La8PdAl2 [C2/m] by DFT-r2SCAN → Al quadrupolar coupling constant CQ (absolute value) 4.39 MHz, highest pure quadrupole resonance frequency of aluminum 1.25 MHz
La2Ir3PdAl4 [P-4m2] by DFT-r2SCAN → Pd quadrupolar coupling constant CQ (absolute value) 164 MHz, highest pure quadrupole resonance frequency of palladium 49.2 MHz
Ba3PdZn [P21/m] by DFT-r2SCAN → Zn quadrupolar coupling constant CQ (absolute value) 10.7 MHz, highest pure quadrupole resonance frequency of zinc 3.07 MHz
BaSrAuGeSi2 [Fmmm] by DFT-r2SCAN → Sr quadrupolar coupling constant CQ (absolute value) 9.21 MHz, highest pure quadrupole resonance frequency of strontium 1.41 MHz, EFG Vzz (Ge) -6.58 ×10²¹ V/m², Ge quadrupolar asymmetry parameter ηQ 0.46, Ge quadrupolar coupling constant CQ (absolute value) 31.2 MHz, highest pure quadrupole resonance frequency of germanium 5.11 MHz
Cs3Bi3PaSe8 [R-3m] by r2SCAN+rVV10 → Bi quadrupolar coupling constant CQ (absolute value) 79.9 MHz, highest pure quadrupole resonance frequency of bismuth 13.1 MHz
NaVSi2O6 [C2/c] by r2SCAN+U → V quadrupolar coupling constant CQ (absolute value) 10.4 MHz, highest pure quadrupole resonance frequency of vanadium 2.23 MHz, EFG Vzz (Si) -3.05 ×10²¹ V/m², Si quadrupolar asymmetry parameter ηQ 0.14
Cu3Ni(OH)6Br2 [R-3m] by r2SCAN+U → Br quadrupolar coupling constant CQ (absolute value) 33.3 MHz, highest pure quadrupole resonance frequency of bromine 16.7 MHz
SrCa2Sb2 [P-3m1] by r2SCAN+rVV10 → Ca quadrupolar coupling constant CQ (absolute value) 0.801 MHz, highest pure quadrupole resonance frequency of calcium 0.172 MHz, EFG Vzz (Sb) 2.25 ×10²¹ V/m², Sb quadrupolar asymmetry parameter ηQ 0.00, Sb quadrupolar coupling constant CQ (absolute value) 29.5 MHz, highest pure quadrupole resonance frequency of antimony 8.84 MHz
Mg14NiBi [P-6m2] by DFT-r2SCAN → Bi quadrupolar coupling constant CQ (absolute value) 126 MHz, highest pure quadrupole resonance frequency of bismuth 21.0 MHz
CaScAu2 [P4/mmm] by DFT-r2SCAN → Sc quadrupolar coupling constant CQ (absolute value) 4.74 MHz, highest pure quadrupole resonance frequency of scandium 1.02 MHz
BaLaCoO4 [Cm] by r2SCAN+U → La quadrupolar coupling constant CQ (absolute value) 52.7 MHz, highest pure quadrupole resonance frequency of lanthanum 11.3 MHz, EFG Vzz (Co) 11.0 ×10²¹ V/m², Co quadrupolar asymmetry parameter ηQ 0.40, Co quadrupolar coupling constant CQ (absolute value) 111 MHz, highest pure quadrupole resonance frequency of cobalt 23.5 MHz
BaZnOTe [P63mc] by r2SCAN+rVV10 → Zn quadrupolar coupling constant CQ (absolute value) 22.2 MHz, highest pure quadrupole resonance frequency of zinc 6.67 MHz, EFG Vzz (O) 6.55 ×10²¹ V/m², O quadrupolar asymmetry parameter ηQ 0.00, O quadrupolar coupling constant CQ (absolute value) 4.06 MHz, highest pure quadrupole resonance frequency of oxygen 1.22 MHz
Ba2PtCuZn6 [R-3m] by DFT-r2SCAN → Cu quadrupolar coupling constant CQ (absolute value) 3.40 MHz, highest pure quadrupole resonance frequency of copper 1.70 MHz, EFG Vzz (Zn) -9.57 ×10²¹ V/m², Zn quadrupolar asymmetry parameter ηQ 0.08, Zn quadrupolar coupling constant CQ (absolute value) 28.2 MHz, highest pure quadrupole resonance frequency of zinc 8.46 MHz
Sr2MnSi2O7 [P-421m] by r2SCAN+U → Mn quadrupolar coupling constant CQ (absolute value) 27.9 MHz, highest pure quadrupole resonance frequency of manganese 8.37 MHz, EFG Vzz (Si) 3.61 ×10²¹ V/m², Si quadrupolar asymmetry parameter ηQ 0.85
C6H16ClN [P31c] by r2SCAN+rVV10 → Cl quadrupolar coupling constant CQ (absolute value) 3.59 MHz, highest pure quadrupole resonance frequency of chlorine 1.80 MHz
Hf2Ni2Cu2InAl [P-4m2] by DFT-r2SCAN → Cu quadrupolar coupling constant CQ (absolute value) 5.97 MHz, highest pure quadrupole resonance frequency of copper 3.12 MHz, EFG Vzz (In) -0.01 ×10²¹ V/m², EFG Vzz (Al) 0.13 ×10²¹ V/m², Al quadrupolar asymmetry parameter ηQ 0.00, Al quadrupolar coupling constant CQ (absolute value) 0.453 MHz
Zr2Co3Ge [P63/mmc] by DFT-r2SCAN → Co quadrupolar coupling constant CQ (absolute value) 18.4 MHz, highest pure quadrupole resonance frequency of cobalt 3.85 MHz, EFG Vzz (Ge) -2.85 ×10²¹ V/m², Ge quadrupolar asymmetry parameter ηQ 0.10, Ge quadrupolar coupling constant CQ (absolute value) 13.5 MHz, highest pure quadrupole resonance frequency of germanium 2.25 MHz
LiSr2NH2 [Pnma] by DFT-r2SCAN → N quadrupolar coupling constant CQ (absolute value) 0.880 MHz, highest pure quadrupole resonance frequency of nitrogen 0.811 MHz
K2Tl3GaBr6 [C2/m] by r2SCAN+rVV10 → Ga quadrupolar coupling constant CQ (absolute value) 2.54 MHz, highest pure quadrupole resonance frequency of gallium 1.31 MHz
MnCrAsO6 [P42nm] by r2SCAN+U → Cr quadrupolar coupling constant CQ (absolute value) 2.43 MHz, highest pure quadrupole resonance frequency of chromium 1.29 MHz, EFG Vzz (As) 2.87 ×10²¹ V/m², As quadrupolar asymmetry parameter ηQ 0.92, As quadrupolar coupling constant CQ (absolute value) 21.6 MHz, highest pure quadrupole resonance frequency of arsenic 12.2 MHz
Rb2NiMnS4 [Fddd] by r2SCAN+rVV10 → Ni quadrupolar coupling constant CQ (absolute value) 5.50 MHz, highest pure quadrupole resonance frequency of nickel 2.94 MHz, EFG Vzz (Mn) -1.19 ×10²¹ V/m², Mn quadrupolar asymmetry parameter ηQ 0.36, Mn quadrupolar coupling constant CQ (absolute value) 9.52 MHz, highest pure quadrupole resonance frequency of manganese 2.79 MHz